[PBE] ordered Al0.5Ga1.5AsN (Fmm2): cell volume = 549.5 Å³, number of atoms in the cell = 32
[SevenNet-0 (machine-learned potential)] Ru3Nb (R-3m): cell volume (hexagonal axes, Z = 3) = 179.1 Å³, volume per atom = 14.93 Å³
[HSE12] Ag2ZnSiO4 (Pc): cell volume (Z = 2) = 209.7 Å³
[r²SCAN+rVV10] C2H2BClF3N (P-1): cell volume = 473.6 Å³, number of formula units Z = 4, volume per atom = 11.84 Å³
[LDA] HgMgTe2 (R3m): cell volume (hexagonal axes) = 396.3 Å³, number of atoms in the cell = 12, volume per atom = 33.02 Å³
[PBE] PbSi2C3 (Imm2): cell volume = 152.9 Å³, number of atoms in the cell = 12, volume per atom = 12.74 Å³
[SevenNet-l3i5 (machine-learned potential)] Cu2Ag2Ni3 (I4mm): cell volume (Z = 2) = 185.8 Å³
[r²SCAN] Cd2Hg2ZnTe5 (Imm2): cell volume (20 atoms) = 678.5 Å³